{"compound": "2H-tungsten disulphide", "space_group": "No. 194", "system": "niobium substitutional on tungsten (Nb_W), in the growth that favours it most", "method": "r2SCAN+rVV10 with HSE06 band edges", "formation energy with Fermi level at valence band top (charge 0) [eV]": 0.23, "formation energy with Fermi level at valence band top (charge -1) [eV]": 0.32}